lanthanum magnesium zinc phosphide LaMg$_{2}$ZnP$_{3}$ (P6$_{3}$/mmc, hexagonal) by r²SCAN -> atomic volume 22.7 A^3/atom
gallium(III) antimonide, Sb vacancy adjacent to a H interstitial by HSE (remark: v_Sb–H_i can rearrange into a lower defect; v_Sb can rearrange into a lower defect) -> E$_{b}$ for Fermi energy at the valence band edge (energy cost of separating the pair) 1.46 eV, E$_{b}$ for Fermi energy at mid-gap (energy cost of separating the pair) 1.73 eV, E$_{b}$ for neutral pair from neutral constituents (energy cost of separating the pair) 2.24 eV
orthorhombic mercury monoxide, -2% equibiaxial strain in (001) by HSE06+D3 -> wavenumber of the lowest-lying optical phonon at the Brillouin zone centre (negative if imaginary) 35.89 cm⁻¹
Cu$_{2}$Al$_{2}$SeS$_{3}$ (001) (C2, monoclinic), top layer Cu, then Se, from the bulk band edges by r²SCAN -> surface ionisation energy 5.29 eV
Hf-Pt-In compound Hf$_{3}$Pt$_{12}$In (P4/mmm, tetragonal) by r²SCAN -> first-neighbor distance r(Hf–Pt) 2.77 Å, shortest Pt–Pt distance 2.81 Å, first-neighbor distance r(Pt–In) 2.84 Å
CoTiO3 (R-3) by r²SCAN+DMFT at 600 K -> DMFT magnetic-ion character of the band-edge states (lesser of the two edge values, 0 if there is no gap or a broad band defines it) 19 %
cadmium beryllium selenide CdBeSe$_{2}$ (Pna2$_{1}$, orthorhombic) by GW (G₀W₀@r²SCAN) -> calculated band gap E$_{g}$ 3.24 eV
Sn$_{4}$BiAsP (P2$_{1}$/m, monoclinic) by GGA-PBEsol -> mean bond length at the P site for 6-fold coordination 2.795 Å, mean bond length at the As site for 6-fold coordination 2.867 Å